Calculated properties

Compound & Space group & Functional & Result \\
\hline
AgCd2GaS4 & I-42m & PBEsol & unit-cell volume (Z = 2) 366.3 Å³ \\
Sr-Cu-Ga compound Sr$_3$Cu$_2$Ga$_4$ & C2/m, monoclinic & r2SCAN & unit-cell volume 427.7 Å³; number of atoms in the cell 18 \\
GeTi$_3$O$_8$ & R3m, rhombohedral & PBEsol & unit-cell volume (hexagonal axes, Z = 3) 842.5 Å³ \\
calcium gold silicide (CaAuSi) & Pmma, orthorhombic & PBEsol & unit-cell volume (6 atoms) 129.0 Å³; volume per atom 21.50 Å³ \\